| Formula | Space group | System | Method | Remark | Result |
|---|---|---|---|---|---|
| La3CuSiS7 | P63 | Si on the Cu site | r2SCAN with HSE06 band edges | further charges may be stable | ε(3+/2+) − Ev 0.96 eV; Ec − ε(3+/2+) 1.71 eV; ε(2+/+) − Ev 1.60 eV; Ec − ε(2+/+) 1.07 eV; ε(+/-) − Ev 2.45 eV; Ec − ε(+/-) 0.22 eV |
| Fm-3m RbCl(110)/R3m BaTiO3(11-20) junction | - | - | r2SCAN+rVV10 with HSE06 band edges | - | valence-band edge of RbCl above that of BaTiO3 -1.02 eV; conduction-band edge of RbCl above that of BaTiO3 1.60 eV |
| ScTiRh4Al2 | P4/mmm | - | r2SCAN | - | C11 308 GPa; C12 110 GPa; C13 171 GPa; C33 242 GPa; C44 100 GPa; C66 45.2 GPa |
| TcPdAs6 | Pn-3 | - | revTPSS | - | E_form -0.16 eV/atom |
| CsTlSnSe2 | C2/m | - | r2SCAN+rVV10 | - | distance to the convex hull 51 meV atom⁻¹; cohesive energy (E_coh) 3.16 eV/atom; mass per unit volume 5.66 g/cc; energy of formation including the spin-orbit interaction -0.733 eV/atom |
| wurtzite copper hydride | - | - | HSE06 + spin-orbit coupling | - | relaxation-time-normalized electrical conductivity of the undoped crystal parallel to the a axis at 900 K 0.00081 ×10¹⁸ per Ω m s; c-axis electrical conductivity per relaxation time σ/τ of the undoped material at 900 K 0.0035 ×10¹⁸ per Ω m s |
| SrMgH4 | Cmc21 | - | r2SCAN | signs depend on the cell's orientation | r33 (electronic contribution) -1.10 pm/V; r42 (electronic contribution) -0.08 pm/V; r13 (electronic contribution) 0.03 pm/V; r23 (electronic contribution) -0.08 pm/V; r51 (electronic contribution) 0.03 pm/V |
| HfCo2RuB | P4/mmm | - | r2SCAN + spin-orbit coupling | - | m_orb(Co) for M ∥ a 0.034 Bohr magnetons |
| BaCo(CO3)F2 | P63 | - | r2SCAN+U shifted to the HSE06 gap | - | refractive index for 589 nm light polarised normal to the c axis 1.73; refractive index nc at 589 nm 1.62 |
| amorphous C-H (44 at.% H, balance C, density 2.476 g/cm³) | - | - | r2SCAN+rVV10 | a learned potential made the glass; the glass is under strong stress | harmonic heat capacity at 500 K 1.56 J/g·K; harmonic heat capacity at 600 K 1.85 J/g·K |
| PbC2Si5 | Cm | - | PET-MAD-S 1.6 (machine-learned potential) | doubtful: it relaxed to a cell whose proportions differ from the given one's by over 8% | lowest zone-center optical phonon frequency (negative if imaginary) 71.58 cm-1 |
| P63/mmc Tm(0001)/P63mc GaN(10-10) interface | - | - | r2SCAN+rVV10 | this method failed a lab check: work of separation | work of separation W_sep 3.33 J/m2 |
| SiSn | R-3m | uniaxial [0001] strain of -0.5% | PBEsol | - | N(E) within ~0.2 eV of EF 0.261 states/eV per atom; Fermi velocity averaged over the Fermi surface 4.625 10⁵ m/s; strain energy 0.202 meV atom⁻¹; uniaxial stress (tension positive) -0.492 GPa |
| Al8PAs5Sb2 | R3m | (11-20)-plane biaxial strain: +1% | HSE06 | - | calculated minimum direct band gap 1.368 eV; strain energy 2.068 meV atom⁻¹; mean in-plane stress (negative in compression) 1.487 GPa |
| LuAP perovskite(010) surface | - | outermost layer half a plane of LuO, subsurface O, from the bulk band edges | r2SCAN | - | surface IP 5.86 eV |
| Zr6CoSn2 | P-62m | - | r2SCAN | - | reflectance at a wavelength of 450 nm 45 %; reflectance at a wavelength of 550 nm 48 %; reflectance at a wavelength of 633 nm 52 %; reflectance at a wavelength of 650 nm 53 % |